Crystal & Space group & Functional & Highest zone-center phonon frequency of the computed cell [cm^-1] \\
\hline
Ga2O3 & Pbcn & GGA-PBEsol & 707.9 \\